| Formula | Space group | Functional | Result |
|---|---|---|---|
| CoPt2Pd2 intermetallic | I4/mmm | SevenNet-l3i5 (machine-learned potential) | cell volume V 145.3 Å³; number of atoms in the cell 10 |
| Y2PtPd | Fm-3m | PET-MAD-S 1.6 (machine-learned potential) | cell volume V (16 atoms) 340.5 Å³ |
| K2CdO2 | Pbcn | r²SCAN+D3(BJ)-ATM | cell volume V (Z = 4) 375.8 Å³; volume per atom 18.79 Å³ |
| galena (lead sulfide) | Fm-3m | DFT-LDA | cell volume V (Z = 4) 199.2 Å³ |
| Mg2Au3Ag4 intermetallic | C2/m | DFT (PBEsol) | cell volume V (18 atoms) 303.6 Å³ |
| Li4SrBi2 intermetallic | R-3m | HSE06 hybrid DFT | cell volume V (hexagonal axes, 21 atoms) 511.6 Å³ |
| SrZrO2Se | P4/mmm | DFT (PBEsol) | cell volume V (5 atoms) 92.77 Å³ |
| scandium gallium telluride (Sc6GaTe2) | P-62m | DFT (PBEsol) | cell volume V (9 atoms) 195.3 Å³ |
| rubidium scandium chloride (RbSc2Cl7) | Cmmm | r2SCAN meta-GGA | cell volume V 528.8 Å³; number of formula units Z 2; volume per atom 26.44 Å³ |
| Ag3HgAsO4 | P1 | r2SCAN meta-GGA | cell volume V (9 atoms) 139.0 Å³ |
| rutile cobalt(II) fluoride | - | r²SCAN+U, at 300 K with vibrations | cell volume V (Z = 2) 70.92 Å³ |
| MgAgAs-type ScAuSn | - | DFT (PBE) | cell volume V (Z = 4) 276.3 Å³ |
| Bi2TeS2 | R3m | HSE06+D3 | cell volume V (hexagonal axes, 15 atoms) 404.1 Å³ |
| hafnium titanium nitride (Hf2TiN) | Immm | r2SCAN meta-GGA | cell volume V 129.8 Å³; number of formula units Z 2; volume per atom 16.22 Å³ |
| zinc-blende CdTe | F-43m | PET-OMat-S (machine-learned potential) | cell volume V 291.1 Å³; number of formula units Z 4; volume per atom 36.38 Å³ |
| FeAu2Zn intermetallic | Fm-3m | DFT (PBEsol) | cell volume V (Z = 4) 239.0 Å³ |
| lutetium hafnium vanadium oxide (Lu3HfV4O12) | Pm | r2SCAN meta-GGA | cell volume V (Z = 1) 216.6 Å³ |
| RbCuF3 (rubidium copper trifluoride) | I4/mcm | r2SCAN meta-GGA | cell volume V 278.7 Å³; number of atoms in the cell 20 |
| TaGe | F-43m | vdW-DF | cell volume V 206.9 Å³; number of atoms in the cell 8 |
| cobalt silicide (Co4Si3) | P2_1 | r2SCAN meta-GGA | cell volume V 595.3 Å³; number of atoms in the cell 56 |
| calcium gold scandium sulfide (CaAuScS3) | Cmcm | r2SCAN meta-GGA | cell volume V 534.5 Å³; number of formula units Z 4; volume per atom 22.27 Å³ |
| ZnBe3Te4 | Pmn21 | r²SCAN+rVV10 | cell volume V (16 atoms) 379.5 Å³ |
| mercury beryllium phosphide (HgBe2P2) | P-3m1 | optB88-vdW | cell volume V 80.46 Å³; number of atoms in the cell 5 |
| HfMo5 intermetallic | Cmmm | DFT (PBEsol) | cell volume V (Z = 2) 191.8 Å³ |
| Pt3AlGeSi | P2_1/c | r2SCAN meta-GGA | cell volume V 374.6 Å³; number of atoms in the cell 24; volume per atom 15.61 Å³ |
| calcium scandium niobium oxide (Ca2ScNbO6) | Pmm2 | DFT (PBEsol) | cell volume V 130.9 Å³; number of formula units Z 1 |
| AgAlSiS4 | I-4 | DFT (PBE) | cell volume V 316.8 Å³; number of formula units Z 2 |
| barium tungsten sulfide (BaWS4) | Pnma | r2SCAN meta-GGA | cell volume V (Z = 4) 683.5 Å³; volume per atom 28.48 Å³ |
| Pd2In2Bi intermetallic | P3m1 | PET-OMat-S (machine-learned potential) | cell volume V 224.0 Å³; number of formula units Z 2; volume per atom 22.40 Å³ |
| magnesium iron tin antimonide (Mg2Fe2SnSb) | Pnma | DFT (PBE) | cell volume V 456.2 Å³; number of atoms in the cell 24 |
| PbSi5C6 | Pmm2 | DFT-LDA | cell volume V (12 atoms) 134.1 Å³ |
| ZrSbAs | Pnma | r²SCAN+rVV10 | cell volume V (Z = 4) 256.3 Å³ |